Calculated properties

r²SCAN+rVV10 run on demicheleite-(Br) (BiSBr) in Pnma finished: electron effective mass for density of states calculations = 1.41 m_0, minimum directional electron effective mass = 0.27 m_0, heaviest principal electron mass = 1.40 m_0, splitting between the lowest and next conduction bands at the conduction band minimum = 0.32 eV, hole DOS mass = 2.45 m_0, hole effective mass in the lightest direction = 1.06 m_0
r2SCAN meta-GGA run on WSi2N4 in R3m, rhombohedral finished: electron effective mass for density of states calculations = 1.98 m_0, minimum directional electron effective mass = 0.34 m_0, splitting between the lowest and next conduction bands at the conduction band minimum = 2.81 eV, hole DOS mass = 1.06 m_0, hole effective mass in the lightest direction = 0.92 m_0, hole effective mass in the heaviest direction = 1.65 m_0
r2SCAN meta-GGA run on Cs3TlCl4 in Pm-3m, cubic finished: electron effective mass for density of states calculations = 3.69 m_0, minimum directional electron effective mass = 0.848 m_0, heaviest principal electron mass = 0.848 m_0, splitting between the lowest and next conduction bands at the conduction band minimum = 0.00 eV, hole DOS mass = 0.754 m_0, hole effective mass in the lightest direction = 0.808 m_0
r2SCAN meta-GGA run on B2O3-II finished: electron effective mass for density of states calculations = 0.63 m_0, minimum directional electron effective mass = 0.48 m_0, heaviest principal electron mass = 0.92 m_0, splitting between the lowest and next conduction bands at the conduction band minimum = 0.78 eV, hole DOS mass = 7.60 m_0, hole effective mass in the lightest direction = 2.36 m_0
r²SCAN+D4 run on beta-Cu2HgI4 finished: electron effective mass for density of states calculations = 0.27 m_0, smallest splitting between the lowest and next conduction bands near the conduction band minimum = 2.11 eV, minimum directional electron effective mass = 0.25 m_0, heaviest principal electron mass = 0.41 m_0, splitting between the lowest and next conduction bands at the conduction band minimum = 2.15 eV, hole DOS mass = 2.62 m_0
r²SCAN+rVV10 run on InCrS3 in R3c, rhombohedral finished: electron effective mass for density of states calculations = 2.37 m_0, minimum directional electron effective mass = 1.17 m_0, heaviest principal electron mass = 1.26 m_0, splitting between the lowest and next conduction bands at the conduction band minimum = 0.40 eV, hole DOS mass = 4.28 m_0, hole effective mass in the lightest direction = 2.17 m_0
r²SCAN+rVV10 run on Li2TeO3 in P21/c, monoclinic finished: electron effective mass for density of states calculations = 3.99 m_0, minimum directional electron effective mass = 1.17 m_0, heaviest principal electron mass = 2.27 m_0, splitting between the lowest and next conduction bands at the conduction band minimum = 0.19 eV, hole DOS mass = 2.81 m_0, hole effective mass in the lightest direction = 1.63 m_0
r²SCAN+rVV10 run on RbAgTe in P4/nmm, tetragonal finished: electron effective mass for density of states calculations = 0.18 m_0, minimum directional electron effective mass = 0.18 m_0, heaviest principal electron mass = 0.19 m_0, splitting between the lowest and next conduction bands at the conduction band minimum = 0.48 eV, hole DOS mass = 3.21 m_0, hole effective mass in the lightest direction = 0.48 m_0
r2SCAN meta-GGA run on InSnF3 in P212121, orthorhombic finished: electron effective mass for density of states calculations = 1.64 m_0, minimum directional electron effective mass = 0.34 m_0, heaviest principal electron mass = 1.92 m_0, splitting between the lowest and next conduction bands at the conduction band minimum = 0.06 eV, hole DOS mass = 3.79 m_0, hole effective mass in the lightest direction = 1.46 m_0
r²SCAN+rVV10 run on USb2O6 in C2/m finished: electron effective mass for density of states calculations = 26.40 m_0, minimum directional electron effective mass = 5.38 m_0, splitting between the lowest and next conduction bands at the conduction band minimum = 0.04 eV, hole DOS mass = 1.07 m_0, hole effective mass in the lightest direction = 0.63 m_0, hole effective mass in the heaviest direction = 1.90 m_0
r²SCAN+rVV10 run on CdZnP2S6 in R3, rhombohedral finished: electron effective mass for density of states calculations = 0.40 m_0, minimum directional electron effective mass = 0.24 m_0, heaviest principal electron mass = 1.14 m_0, splitting between the lowest and next conduction bands at the conduction band minimum = 1.18 eV, hole DOS mass = 4.49 m_0, hole effective mass in the lightest direction = 0.73 m_0
r²SCAN+rVV10 run on In3AsSe2I2 in Imm2, orthorhombic finished: electron effective mass for density of states calculations = 0.19 m_0, minimum directional electron effective mass = 0.17 m_0, heaviest principal electron mass = 0.23 m_0, splitting between the lowest and next conduction bands at the conduction band minimum = 1.41 eV, hole DOS mass = 2.01 m_0, hole effective mass in the lightest direction = 0.39 m_0
r²SCAN+U+rVV10 run on Cs2HgMnCl6 in Fm-3m, cubic finished: electron effective mass for density of states calculations = 0.31 m_0, smallest splitting between the lowest and next conduction bands near the conduction band minimum = 1.40 eV, minimum directional electron effective mass = 0.32 m_0, heaviest principal electron mass = 0.32 m_0, splitting between the lowest and next conduction bands at the conduction band minimum = 1.58 eV, hole DOS mass = 1.37 m_0
r²SCAN+rVV10 run on BaTiS3 in P63mc, hexagonal finished: electron effective mass for density of states calculations = 0.64 m_0, minimum directional electron effective mass = 0.59 m_0, heaviest principal electron mass = 0.96 m_0, splitting between the lowest and next conduction bands at the conduction band minimum = 1.21 eV, hole DOS mass = 0.74 m_0, hole effective mass in the lightest direction = 0.60 m_0
r2SCAN meta-GGA run on Na2Sb4O7 in C2/c finished: electron effective mass for density of states calculations = 1.76 m_0, minimum directional electron effective mass = 0.88 m_0, heaviest principal electron mass = 1.66 m_0, splitting between the lowest and next conduction bands at the conduction band minimum = 0.23 eV, hole DOS mass = 2.73 m_0, hole effective mass in the lightest direction = 1.68 m_0
r2SCAN meta-GGA run on KYS2 in R-3m finished: electron effective mass for density of states calculations = 1.48 m_0, minimum directional electron effective mass = 0.53 m_0, heaviest principal electron mass = 0.77 m_0, splitting between the lowest and next conduction bands at the conduction band minimum = 2.78 eV, hole DOS mass = 1.80 m_0, hole effective mass in the lightest direction = 0.65 m_0
r2SCAN meta-GGA run on MgGeO3 in Ibca finished: electron effective mass for density of states calculations = 0.33 m_0, minimum directional electron effective mass = 0.30 m_0, heaviest principal electron mass = 0.39 m_0, splitting between the lowest and next conduction bands at the conduction band minimum = 2.68 eV, hole DOS mass = 23.31 m_0, hole effective mass in the lightest direction = 4.90 m_0
r2SCAN meta-GGA run on brannerite-type ZnV2O6 in C2/m, monoclinic finished: electron effective mass for density of states calculations = 10.70 m_0, minimum directional electron effective mass = 1.96 m_0, heaviest principal electron mass = 12.96 m_0, splitting between the lowest and next conduction bands at the conduction band minimum = 0.25 eV, hole DOS mass = 2.80 m_0, hole effective mass in the lightest direction = 0.98 m_0
r2SCAN meta-GGA run on KBiTe2 in R-3m, rhombohedral finished: electron effective mass for density of states calculations = 0.27 m_0, lightest-direction m_e* (r2SCAN) = 0.14 m_0, r2SCAN electron effective mass along the heaviest direction = 1.37 m_0, splitting between the lowest and next conduction bands at the conduction band minimum = 0.75 eV, hole DOS mass = 8.14 m_0, hole effective mass in the lightest direction = 0.96 m_0
r²SCAN+rVV10 run on NiCr2Se2S2 in C2/m, monoclinic finished: electron effective mass for density of states calculations = 5.77 m_0, minimum directional electron effective mass = 1.64 m_0, heaviest principal electron mass = 3.33 m_0, splitting between the lowest and next conduction bands at the conduction band minimum = 0.54 eV, hole DOS mass = 1.28 m_0, hole effective mass in the lightest direction = 0.29 m_0
r²SCAN+rVV10 run on Ruddlesden-Popper Sr2TiO4 in I4/mmm, tetragonal finished: electron effective mass for density of states calculations = 1.93 m_0, minimum directional electron effective mass = 0.45 m_0, splitting between the lowest and next conduction bands at the conduction band minimum = 0.85 eV, hole DOS mass = 3.57 m_0, hole effective mass in the lightest direction = 1.01 m_0, hole effective mass in the heaviest direction = 2.64 m_0
r²SCAN+rVV10 run on vacancy-ordered double perovskite Rb2HfCl6 in Fm-3m, cubic finished: electron effective mass for density of states calculations = 7.54 m_0, minimum directional electron effective mass = 2.02 m_0, heaviest principal electron mass = 2.02 m_0, splitting between the lowest and next conduction bands at the conduction band minimum = 0.00 eV, hole DOS mass = 7.72 m_0, hole effective mass in the lightest direction = 1.99 m_0
r²SCAN+rVV10 run on In3P2SBr in Pmn21, orthorhombic finished: electron effective mass for density of states calculations = 0.17 m_0, minimum directional electron effective mass = 0.15 m_0, heaviest principal electron mass = 0.23 m_0, splitting between the lowest and next conduction bands at the conduction band minimum = 0.89 eV, hole DOS mass = 0.85 m_0, hole effective mass in the lightest direction = 0.16 m_0
r2SCAN meta-GGA run on PbO in P4/nmm, tetragonal finished: electron effective mass for density of states calculations = 0.822 m_0, minimum directional electron effective mass = 0.495 m_0, heaviest principal electron mass = 0.528 m_0, splitting between the lowest and next conduction bands at the conduction band minimum = 0.00 eV, hole DOS mass = 2.92 m_0, hole effective mass in the lightest direction = 0.653 m_0